First-principles data

Task: estimate the r²SCAN with HSE06 band edges result for interstitial oxygen (O_i) in Zn3BeO4 in #31 (under the most favorable growth conditions for the defect) (remark: further charges may be stable).
Answer: formation energy with Fermi level in mid gap 2.99 eV

Q: What does r²SCAN with HSE06 band edges give for Sr vacancy in SrHg2O2Cl2 in P21/c (in equilibrium with the phases into which the crystal would decompose) (remark: further charges may be stable)?
A: The formation energy with Fermi level in mid gap is 3.67 eV.

Q: What does r²SCAN with HSE06 band edges give for a lithium-site vacancy (VLi) in Li8TaNb7O24 in #146 (3a (0, 0, 0), allowed μ_i giving the lowest defect ΔH_f)?
A: The formation energy with Fermi level in mid gap is 0.69 eV.

Task: estimate the r²SCAN with HSE06 band edges result for a sulfur-site vacancy (VS) in Cu2InAlS4 in #82 (under the most favorable growth conditions for the defect).
Answer: formation energy with Fermi level in mid gap 1.65 eV

Q: What does r²SCAN+rVV10 with HSE06 band edges give for the hydrogen interstitial (H_i) in BaIn2Se4 in #70 (under the most favorable growth conditions for the defect)?
A: The formation energy with Fermi level in mid gap is 1.57 eV.

Task: estimate the r²SCAN+rVV10 with HSE06 band edges result for lithium at the cadmium position (LiCd) in ordered Hg0.75Cd0.25S in #121 (under the most favorable growth conditions for the defect).
Answer: formation energy with Fermi level in mid gap 0.48 eV

Task: estimate the r²SCAN+rVV10 with HSE06 band edges result for Ni on W's site in 2H-WSe2 in P63/mmc (in the growth that favours it most) (remark: further charges may be stable).
Answer: formation energy with Fermi level in mid gap 2.58 eV

Q: What does r²SCAN with HSE06 band edges give for fluorine at the oxygen position (FO) in CaAg2O4 in #88 (reservoirs: phases into which the host would decompose) (remark: further charges may be stable)?
A: The formation energy with Fermi level in mid gap is 0.81 eV.